{"formula": "Sr3CuTe2O9", "sg": "P-3m1", "xc": "r²SCAN", "E_hull [meV/atom]": 104, "cohesive energy (E_coh) [eV per atom]": 4.58, "D(E_F) [per eV per atom]": 0.08, "γ_band [mJ/(mol K²)]": 3.0, "mass density [g/cm3]": 6.00, "formation energy E_f calculated with spin–orbit coupling (SOC) [eV per atom]": -1.940}
{"formula": "V2InN", "sg": "P63/mmc", "case": "at the lattice parameters of Ti2InN", "xc": "PBEsol+DMFT", "Sommerfeld parameter γ [mJ/(mol K²)]": 12.640}
{"formula": "B31 RhSi", "xc": "r²SCAN", "50 K vibrational entropy [J/(mol K)]": 2.6, "100 K vibrational entropy [J/(mol K)]": 12.0, "200 K vibrational entropy [J/(mol K)]": 32.6, "298 K vibrational entropy [J/(mol K)]": 49.0, "600 K vibrational entropy [J/(mol K)]": 81.4, "1000 K vibrational entropy [J/(mol K)]": 106.2}
{"formula": "AlRhO3", "sg": "C2/m", "xc": "r2SCAN, quasi-harmonic to first order, at constant pressure, with the electrons' part, if any", "r2SCAN isobaric heat capacity at 300 K [J/(mol K)]": 85.0}